DFT results

Task: estimate the r²SCAN result for Mg2BiSbO6 (R3).
Answer: elastic constant C15 15.5 GPa

Q: What does r²SCAN give for V3Sb2 (C2/m)?
A: The elastic constant C11 is 168 GPa, the elastic constant C12 is 24.2 GPa, the elastic constant C13 is 30.0 GPa, the elastic constant C22 is 82.6 GPa, the elastic constant C23 is 34.1 GPa and the elastic constant C33 is 148 GPa.

Q: What does r²SCAN+U give for MnCoNiF6 (P42nm)?
A: The elastic constant C11 is 127 GPa, the elastic constant C12 is 106 GPa, the elastic constant C13 is 89.0 GPa, the elastic constant C33 is 194 GPa, the elastic constant C44 is 35.6 GPa and the elastic constant C66 is 88.2 GPa.

Task: estimate the r²SCAN result for Ir6CoCr (P-6m2).
Answer: elastic constant C11 559 GPa, elastic constant C12 197 GPa, elastic constant C13 174 GPa, elastic constant C33 594 GPa and elastic constant C44 120 GPa

Task: estimate the r²SCAN+rVV10 result for C13H13CuKN2O3S (P-1).
Answer: elastic constant C44 6.3 GPa, elastic constant C55 9.1 GPa, elastic constant C66 4.1 GPa, elastic constant C14 0.9 GPa, elastic constant C15 -5.0 GPa and elastic constant C16 -2.1 GPa

Task: estimate the r²SCAN result for SnNiHo (P-62m).
Answer: elastic constant C11 184 GPa, elastic constant C12 58.2 GPa, elastic constant C13 79.3 GPa, elastic constant C33 148 GPa and elastic constant C44 73.6 GPa

Q: What does r²SCAN give for Pt2NiTa (Pmmn)?
A: The elastic constant C11 is 440 GPa, the elastic constant C12 is 156 GPa, the elastic constant C13 is 216 GPa, the elastic constant C22 is 490 GPa, the elastic constant C23 is 171 GPa and the elastic constant C33 is 423 GPa.

Task: estimate the r²SCAN result for Mo4W4V (Fmmm).
Answer: elastic constant C11 458 GPa, elastic constant C12 176 GPa, elastic constant C13 223 GPa, elastic constant C22 510 GPa, elastic constant C23 177 GPa and elastic constant C33 463 GPa

Q: What does r²SCAN give for VRhCa2O6 (P21/c)?
A: The elastic constant C44 is 96.1 GPa, the elastic constant C55 is 78.6 GPa, the elastic constant C66 is 108 GPa, the elastic constant C15 is -5.2 GPa, the elastic constant C25 is -11.6 GPa and the elastic constant C35 is 22.4 GPa.

Q: What does r²SCAN give for Ga4Zn3NiLa2 (P-4m2)?
A: The elastic constant C11 is 150 GPa, the elastic constant C12 is 40.3 GPa, the elastic constant C13 is 65.1 GPa, the elastic constant C33 is 130 GPa, the elastic constant C44 is 45.9 GPa and the elastic constant C66 is 41.9 GPa.

Q: What does r²SCAN give for Ti45Se16 (C2/m)?
A: The elastic constant C11 is 215 GPa, the elastic constant C12 is 89.2 GPa, the elastic constant C13 is 89.4 GPa, the elastic constant C22 is 197 GPa, the elastic constant C23 is 87.9 GPa and the elastic constant C33 is 212 GPa.

Q: What does r²SCAN give for IrMg3Y (P21/m)?
A: The elastic constant C46 is 3.8 GPa.

Q: What does r²SCAN give for AlCo2La2 (C2/c)?
A: The elastic constant C11 is 93.4 GPa, the elastic constant C12 is 49.6 GPa, the elastic constant C13 is 54.9 GPa, the elastic constant C22 is 76.2 GPa, the elastic constant C23 is 48.7 GPa and the elastic constant C33 is 92.7 GPa.

Task: estimate the r²SCAN+U result for FeZnCa2Si4O12 (C2).
Answer: elastic constant C44 71.0 GPa, elastic constant C55 47.2 GPa, elastic constant C66 18.7 GPa, elastic constant C15 20.4 GPa, elastic constant C25 15.1 GPa and elastic constant C35 24.3 GPa

Task: estimate the r²SCAN result for InPt2Mg3 (Fd-3m).
Answer: elastic constant C11 157 GPa, elastic constant C12 61.8 GPa and elastic constant C44 25.8 GPa

Task: estimate the r²SCAN result for Gd4Na5Si4O16F (I-4).
Answer: elastic constant C16 -4.0 GPa